Compound & Space group & Method & Result \\
\hline
Mn1 S6 Y3 & Cmc2$_1$, #36 & r²SCAN & avg. Bader vol. (Y) 14.6 Å3; avg. Bader vol. (Mn) 13.0 Å3; avg. Bader vol. (S) 28.7 Å3 \\
tetragonal PtMo$_{3}$V$_{4}$ & P4/mmm, #123 & r²SCAN & avg. Bader vol. (V) 10.2 Å3; avg. Bader vol. (Mo) 17.2 Å3; avg. Bader vol. (Pt) 21.4 Å3 \\
monoclinic YBSe$_{3}$ & P2$_{1}$/c, #14 & r²SCAN & avg. Bader vol. (Y) 15.6 Å3; avg. Bader vol. (B) 7.3 Å3; avg. Bader vol. (Se) 29.8 Å3 \\
trigonal Mo$_{2}$TeSe$_{3}$ & P3m1, #156 & r2SCAN+rVV10 & avg. Bader vol. (Mo) 14.4 Å3; avg. Bader vol. (Te) 28.0 Å3; avg. Bader vol. (Se) 24.7 Å3 \\